* trigonal BaFeH$_{8}$Mg$_{2}$ (P$\bar{3}$m1, no. 164): DFT-r2SCAN ΔE$_{f}$ -0.44 eV atom⁻¹
* α-SiZr (Pnma, no. 62): DFT-r2SCAN ΔE$_{f}$ -0.98 eV atom⁻¹ [measured: formation enthalpy = -37 kcal/mol (FeB type, 298 K)]
* rhombohedral InO$_{3}$Sc (R3c, no. 161): OFR2 ΔE$_{f}$ -2.66 eV atom⁻¹
* Ta$_{0.5}$V$_{1.5}$O$_{5}$ (C2/c, no. 15), random solid solution: DFT-r2SCAN ΔE$_{f}$ -2.58 eV atom⁻¹